Calculated properties

formula & functional & remark & result \\
\hline
bilayer Ta2Te & r2SCAN+rVV10 & - & normal stiffness per unit area 64.7 GPa/nm; ks 10.3 GPa/nm; interlayer gap between outermost atomic planes 3.25 Å \\
LaBr2 homobilayer & r2SCAN+rVV10 & this method failed a lab check: normal stiffness & normal stiffness per unit area 37.8 GPa/nm \\
TiTe5 homobilayer & r2SCAN+rVV10 & - & normal stiffness per unit area 44.3 GPa/nm; ks 5.12 GPa/nm; interlayer gap between outermost atomic planes 2.19 Å \\